compound; space group; functional; result
TlCuSe; P63/mmc; WC; "unit cell volume 139.8 Å³; number of atoms in the cell 6"
CuSiC; F-43m; LDA; "unit-cell volume (12 atoms) 137.5 Å³; volume per atom 11.45 Å³"